DFT results

TaRu3Ge2 [P4/mmm]
functional: r2SCAN meta-GGA
N(E_F) including spin-orbit coupling: 0.49 per eV per atom

Ba2TlIn [Amm2]
functional: r2SCAN meta-GGA
N(E_F) including spin-orbit coupling: 0.28 per eV per atom

orthorhombic Ta2Ni5 [Ibam, orthorhombic]
functional: r2SCAN meta-GGA
N(E_F) including spin-orbit coupling: 0.91 per eV per atom
atomization energy per atom with SOC: 5.66 eV per atom

hexagonal Ta4SnC2P [P-6m2, hexagonal]
functional: r2SCAN meta-GGA
N(E_F) including spin-orbit coupling: 0.36 per eV per atom

cubic CaAu2In [Fm-3m, cubic]
functional: r2SCAN meta-GGA
N(E_F) including spin-orbit coupling: 0.36 per eV per atom

Fe3Ir [Pmmn]
functional: r2SCAN meta-GGA
N(E_F) including spin-orbit coupling: 0.69 per eV per atom
atomization energy per atom with SOC: 5.06 eV per atom

cubic MnPa6Br15 [Im-3m, cubic]
functional: r2SCAN+U+rVV10
N(E_F) including spin-orbit coupling: 0.54 per eV per atom

monoclinic Ba2Sr2PdAu2 [C2/m, monoclinic]
functional: r2SCAN meta-GGA
N(E_F) including spin-orbit coupling: 0.53 per eV per atom

orthorhombic La3Pt4Zn4 [Immm, orthorhombic]
functional: r2SCAN meta-GGA
N(E_F) including spin-orbit coupling: 0.49 per eV per atom
atomization energy per atom with SOC: 4.39 eV per atom

Ba2Al2Bi3 [C2/m]
functional: r2SCAN+rVV10
N(E_F) including spin-orbit coupling: 0.17 per eV per atom

monoclinic MgPdAu [Cm, monoclinic]
functional: r2SCAN meta-GGA
N(E_F) including spin-orbit coupling: 0.24 per eV per atom

monoclinic Ir3Sn2Ge2 [C2/m, monoclinic]
functional: r2SCAN meta-GGA
N(E_F) including spin-orbit coupling: 0.52 per eV per atom

monoclinic Tl5BrCl5 [C2/m, monoclinic]
functional: r2SCAN+rVV10
N(E_F) including spin-orbit coupling: 0.31 per eV per atom

orthorhombic NiPd3Sb2 [Ibam, orthorhombic]
functional: r2SCAN meta-GGA
N(E_F) including spin-orbit coupling: 0.67 per eV per atom

NiIr3 [P-6m2]
functional: r2SCAN meta-GGA
N(E_F) including spin-orbit coupling: 1.08 per eV per atom
atomization energy per atom with SOC: 5.87 eV per atom

cubic MgHf3N4 [Pm-3m, cubic]
functional: r2SCAN meta-GGA
N(E_F) including spin-orbit coupling: 0.14 per eV per atom
atomization energy per atom with SOC: 6.69 eV per atom

Li3PaU2S6 [C2/m]
functional: r2SCAN meta-GGA
N(E_F) including spin-orbit coupling: 0.25 per eV per atom

hexagonal Sc3Ni2PdSn3 [P-62m, hexagonal]
functional: r2SCAN meta-GGA
N(E_F) including spin-orbit coupling: 0.34 per eV per atom

EuNpO4 [R-3m]
functional: r2SCAN meta-GGA
N(E_F) including spin-orbit coupling: 0.55 per eV per atom

monoclinic Ba2Pd6GeSb [C2/m, monoclinic]
functional: r2SCAN meta-GGA
N(E_F) including spin-orbit coupling: 0.42 per eV per atom

tetragonal Sr2Ni3AgSb4 [P-4m2, tetragonal]
functional: r2SCAN meta-GGA
N(E_F) including spin-orbit coupling: 0.45 per eV per atom

tetragonal Ti4RhBi2 [I4/mcm, tetragonal]
functional: r2SCAN meta-GGA
N(E_F) including spin-orbit coupling: 0.41 per eV per atom

monoclinic La6RuPt3 [P2_1/c, monoclinic]
functional: r2SCAN meta-GGA
N(E_F) including spin-orbit coupling: 0.61 per eV per atom
atomization energy per atom with SOC: 5.29 eV per atom

tetragonal Ru5Al4Sn [P4/mmm, tetragonal]
functional: r2SCAN meta-GGA
N(E_F) including spin-orbit coupling: 0.65 per eV per atom

ZrIrCu [Cmcm]
functional: r2SCAN meta-GGA
N(E_F) including spin-orbit coupling: 0.59 per eV per atom
atomization energy per atom with SOC: 5.93 eV per atom

monoclinic Ti4Ta2C3P3 [C2/c, monoclinic]
functional: r2SCAN meta-GGA
N(E_F) including spin-orbit coupling: 0.30 per eV per atom
atomization energy per atom with SOC: 6.64 eV per atom

BaLaI4 [C2/c]
functional: r2SCAN+rVV10
N(E_F) including spin-orbit coupling: 0.015 per eV per atom

TaNbMn4 [P-3m1]
functional: r2SCAN meta-GGA
N(E_F) including spin-orbit coupling: 0.76 per eV per atom
atomization energy per atom with SOC: 4.54 eV per atom

tetragonal La2Pt3InSn4 [P-4m2, tetragonal]
functional: r2SCAN meta-GGA
N(E_F) including spin-orbit coupling: 0.33 per eV per atom

tetragonal Ta2NiAl [P4mm, tetragonal]
functional: r2SCAN meta-GGA
N(E_F) including spin-orbit coupling: 0.58 per eV per atom
atomization energy per atom with SOC: 6.09 eV per atom

trigonal Co2NiSb6 [P-31m, trigonal]
functional: r2SCAN meta-GGA
N(E_F) including spin-orbit coupling: 0.47 per eV per atom

tetragonal CrPt6Cu [P4/mmm, tetragonal]
functional: r2SCAN meta-GGA
N(E_F) including spin-orbit coupling: 1.07 per eV per atom
atomization energy per atom with SOC: 5.01 eV per atom